Simulation summary

a-SnO2-In2O3-SiO2-Ga2O3 (molar ratio 59.5:10.7:21.4:8.3) by r2SCAN+rVV10 (remark: a learned potential made the glass; this method failed its lab check; its conductivities tend to be low) → κAF at 100 K 0.394 W m⁻¹ K⁻¹, κAF at 150 K 0.524 W m⁻¹ K⁻¹, κAF at 200 K 0.613 W m⁻¹ K⁻¹, κAF at 250 K 0.675 W m⁻¹ K⁻¹, κAF at 400 K 0.773 W m⁻¹ K⁻¹, κAF at 500 K 0.803 W m⁻¹ K⁻¹
a-Al2O3-HfO2-La2O3-TiO2 (molar ratio 42.6:27.9:12.4:17.1) by r2SCAN+rVV10 (remark: a learned potential made the glass; this method failed its lab check; its conductivities tend to be low) → κAF at 600 K 1.14 W m⁻¹ K⁻¹
a-C0.95H0.05 (ρ = 3.389 g/cm³) by r2SCAN+rVV10 (remark: a learned potential made the glass; the glass is under strong stress; this method failed its lab check; its conductivities tend to be low) → κAF at 600 K 4.24 W m⁻¹ K⁻¹
amorphous ZnO/In2O3-doped SnO2 (14.8 mol% ZnO and 5.8 mol% In2O3) by r2SCAN+rVV10 (remark: a learned potential made the glass; this method failed its lab check; its conductivities tend to be low) → κAF at 600 K 0.949 W m⁻¹ K⁻¹
amorphous Hf51Al20Y15La14 oxide by r2SCAN+rVV10 (remark: a learned potential made the glass; this method failed its lab check; its conductivities tend to be low) → κAF at 100 K 0.388 W m⁻¹ K⁻¹, κAF at 150 K 0.538 W m⁻¹ K⁻¹, κAF at 200 K 0.651 W m⁻¹ K⁻¹, κAF at 250 K 0.733 W m⁻¹ K⁻¹, κAF at 400 K 0.865 W m⁻¹ K⁻¹, κAF at 500 K 0.906 W m⁻¹ K⁻¹
a-Te44Ge35Se21 by r2SCAN+rVV10 (remark: a learned potential made the glass; this method failed its lab check; its conductivities tend to be low) → κAF at 100 K 0.130 W m⁻¹ K⁻¹, κAF at 150 K 0.135 W m⁻¹ K⁻¹, κAF at 200 K 0.137 W m⁻¹ K⁻¹, κAF at 250 K 0.138 W m⁻¹ K⁻¹, κAF at 400 K 0.140 W m⁻¹ K⁻¹, κAF at 500 K 0.140 W m⁻¹ K⁻¹
a-SnO2-Ga2O3-ZnO (molar ratio 68.3:19.8:12) by r2SCAN+rVV10 (remark: a learned potential made the glass; this method failed its lab check; its conductivities tend to be low) → κAF at 600 K 0.978 W m⁻¹ K⁻¹
a-N12Si88 (ρ = 2.424 g/cm³) by r2SCAN+rVV10 (remark: a learned potential made the glass; this method failed its lab check; its conductivities tend to be low) → κAF at 100 K 0.461 W m⁻¹ K⁻¹, κAF at 150 K 0.618 W m⁻¹ K⁻¹, κAF at 200 K 0.708 W m⁻¹ K⁻¹, κAF at 250 K 0.762 W m⁻¹ K⁻¹, κAF at 400 K 0.834 W m⁻¹ K⁻¹, κAF at 500 K 0.853 W m⁻¹ K⁻¹
a-SiO2-MgO-Y2O3 (molar ratio 59.6:34:6.4) by r2SCAN+rVV10 (remark: a learned potential made the glass; this method failed its lab check; its conductivities tend to be low) → κAF at 600 K 1.07 W m⁻¹ K⁻¹
a-Se55Ge38As7 by r2SCAN+rVV10 (remark: a learned potential made the glass; this method failed its lab check; its conductivities tend to be low) → κAF at 100 K 0.159 W m⁻¹ K⁻¹, κAF at 150 K 0.171 W m⁻¹ K⁻¹, κAF at 200 K 0.176 W m⁻¹ K⁻¹, κAF at 250 K 0.179 W m⁻¹ K⁻¹, κAF at 400 K 0.182 W m⁻¹ K⁻¹, κAF at 500 K 0.183 W m⁻¹ K⁻¹
amorphous Si46N40H14 at 2.864 g/cm³ by r2SCAN+rVV10 (remark: a learned potential made the glass; this method failed its lab check; its conductivities tend to be low) → κAF at 600 K 1.38 W m⁻¹ K⁻¹
a-Zr0.92La0.08O1.63N0.22 by r2SCAN+rVV10 (remark: a learned potential made the glass; this method failed its lab check; its conductivities tend to be low) → κAF at 600 K 1.15 W m⁻¹ K⁻¹
a-Ge42Se30S28 by r2SCAN+rVV10 (remark: a learned potential made the glass; this method failed its lab check; its conductivities tend to be low) → κAF at 100 K 0.172 W m⁻¹ K⁻¹, κAF at 150 K 0.188 W m⁻¹ K⁻¹, κAF at 200 K 0.195 W m⁻¹ K⁻¹, κAF at 250 K 0.199 W m⁻¹ K⁻¹, κAF at 400 K 0.203 W m⁻¹ K⁻¹, κAF at 500 K 0.205 W m⁻¹ K⁻¹
amorphous La53Si26Al21 oxide by r2SCAN+rVV10 (remark: a learned potential made the glass; this method failed its lab check; its conductivities tend to be low) → κAF at 600 K 0.775 W m⁻¹ K⁻¹
a-SiO2-La2O3-BaO (molar ratio 59.4:14.3:26.3) by r2SCAN+rVV10 (remark: a learned potential made the glass; this method failed its lab check; its conductivities tend to be low) → κAF at 100 K 0.316 W m⁻¹ K⁻¹, κAF at 150 K 0.395 W m⁻¹ K⁻¹, κAF at 200 K 0.449 W m⁻¹ K⁻¹, κAF at 250 K 0.487 W m⁻¹ K⁻¹, κAF at 400 K 0.556 W m⁻¹ K⁻¹, κAF at 500 K 0.581 W m⁻¹ K⁻¹
a-Y2O3-HfO2-TiO2 (molar ratio 37:46.6:16.4) by r2SCAN+rVV10 (remark: a learned potential made the glass; this method failed its lab check; its conductivities tend to be low) → κAF at 600 K 0.998 W m⁻¹ K⁻¹